Calculated properties

Crystal & Symmetry & System & Functional & Remark & Result \\
\hline
rhombohedral Sn$_4$Co$_3$ & R-3m & - & r2SCAN meta-GGA & - & Co 3d partial density of states at the Fermi level per eV per Co atom 0.52; Sn 5s partial density of states at the Fermi level per eV per Sn atom 0.029; Sn 5p partial density of states at the Fermi level per eV per Sn atom 0.24 \\
tetragonal Cr$_3$AsN & I4/mcm & - & r2SCAN meta-GGA & - & unscreened Drude ħω_p 3.83 eV; smallest principal Drude plasma energy ħω_p 3.64 eV; absorptance averaged over the solar spectrum in the opaque limit 47 %; VLT (10 nm film) 25 %; average interband ε₂ between 800 and 2500 nm 26 \\
Ca3Pt4Sn4 & I-43m & - & r2SCAN meta-GGA & - & N(E$_F$) 0.49 per eV per atom \\
monoclinic CdBiS$_2$Br & C2/m & F on the S site, Wyckoff site 4i, x = 0.36, y = 0, z = 0.95 & r2SCAN with HSE06 band edges & - & number of unpaired electrons in the +1 charge state 0.00; number of unpaired electrons in the 0 charge state 1; number of unpaired electrons in the -1 charge state 0.00 \\
HfNi6Ga & P4/mmm & - & PET-OMat-S (machine-learned potential) & - & bulk modulus K 182 GPa \\
rhombohedral Y$_4$S & R-3m & - & MACE-MPA-0 (machine-learned potential) & - & atomic volume 28.9 Å3/atom \\
Sb(0001)/WSi$_2$(001) & - & - & r2SCAN+rVV10 & - & work of separation 1.22 J m⁻²; shortest film–substrate distance 2.58 Å; CPD -0.09 eV \\
rhombohedral Pb$_2$SrP$_2$ & R-3m & - & r2SCAN+rVV10 shifted to the HSE06 gap & - & calculated absorption onset relative to the band gap 0.48 eV; direct absorption onset at α = 10 μm⁻¹ 1.73 eV; coefficient of direct absorption for 589 nm light 15 per μm; ideal solar conversion efficiency of a 0.5 micron thick PV cell without phonon-assisted absorption 8.2 % \\
monoclinic ReHg$_3$F$_6$ & C2/m & - & r2SCAN+rVV10 & - & distance to the convex hull 0.0 meV per atom; E$_{coh}$ 3.28 eV/atom; theoretical density 9.18 g/cm^3 \\
hexagonal Ta$_2$Sr$_4$O$_9$ & P6$_3$/m & mobile electrons & HSE06 + SOC & - & thermopower at 600 K for a doping level of 1e+18 cm⁻³ -569 μV/K; thermopower at 600 K for a doping level of 1e+19 cm⁻³ -372 μV/K; thermopower at 600 K for a doping level of 1e+20 cm⁻³ -189 μV/K; thermopower at 600 K for a doping level of 1e+21 cm⁻³ -66 μV/K \\
tetragonal TaGaSr$_2$O$_6$ & I4/m & - & r2SCAN meta-GGA & - & mean vibrational wavenumber of the Sr sublattice 130 cm⁻¹; mean vibrational wavenumber of the Ga sublattice 239 cm⁻¹; mean vibrational wavenumber of the Ta sublattice 191 cm⁻¹; mean vibrational wavenumber of the O sublattice 418 cm⁻¹ \\
trigonal SiBi$_4$Te$_7$ & P-3m1 & - & HSE06 hybrid DFT & - & calculated min. direct gap 0.920 eV \\
tetragonal CrTl$_2$Cl$_4$ & I4/mmm & - & HSE06 hybrid DFT & - & size of the largest magnetic moment inside any chromium atomic sphere 3.47 μ_B \\
monoclinic SnIrTe$_4$ & C2/m & - & r2SCAN meta-GGA & - & atomic volume 28.6 Å3/atom \\
orthorhombic Zn$_3$MgO$_4$ & Pmn2$_1$ & Mg antisite on the Zn site, 4b site (0.25, 0.33, 0.5), under growth conditions most favorable to the defect & r2SCAN with HSE06 band edges & - & defect formation energy of the 0 charge state for E$_F$ at the valence band edge 0.12 eV \\
LaCo6Si6 & P6/mmm & - & r2SCAN meta-GGA & - & Co quadrupolar coupling magnitude 14.9 MHz; highest nuclear quadrupole resonance frequency of cobalt 3.17 MHz \\
glassy B$_{32}$Ti$_{30}$Ta$_{23}$W$_{15}$ & - & - & r2SCAN meta-GGA & a learned potential made the glass & harmonic lattice specific heat C$_V$ at 500 K 0.265 J/(g K); harmonic lattice specific heat C$_V$ at 600 K 0.271 J/(g K) \\
In2PbF4 & - & sheet & r2SCAN+rVV10 & - & ionization energy 5.52 eV \\
CaPdCuSi2 & I-4m2 & - & r2SCAN meta-GGA & - & E$_{form}$ -0.61 eV/atom \\
Rh2ZnB2 & I4/mmm & - & r2SCAN meta-GGA & - & reflectance at 450 nm 44 %; reflectance at 550 nm 44 %; reflectance at 633 nm 42 %; reflectance at 650 nm 42 % \\
NdLuSc2O6 & Pmn21 & (010) surface & r2SCAN meta-GGA & 4f levels left out & surface ionization energy 6.29 eV \\
triclinic FeCuI$_2$Cl$_2$ & P1 & - & HSE06 hybrid DFT & - & size of the largest magnetic moment inside any iron atomic sphere 3.82 μ_B; size of the largest magnetic moment inside any chlorine atomic sphere 0.12 μ_B; size of the largest magnetic moment inside any iodine atomic sphere 0.12 μ_B \\
tetragonal Pd$_{12}$VCa$_3$ & P4/mmm & - & r2SCAN meta-GGA & - & electric field gradient V$_{zz}$ at V -1.53 ×10²¹ V/m²; V quadrupolar asymmetry parameter η$_Q$ 0.00; V quadrupolar coupling magnitude 1.93 MHz; highest nuclear quadrupole resonance frequency of vanadium 0.413 MHz \\
tetragonal Al$_6$Fe$_5$Mn & P4/mmm & strained +2.25% in shear between [110] and [001] & LAK & - & density of states within about 0.4 eV of the Fermi energy 0.718 states/eV per atom; spin polarisation in the vicinity of the Fermi level -55.41 %; maximum atom-resolved spin moment 3.194 μ_B \\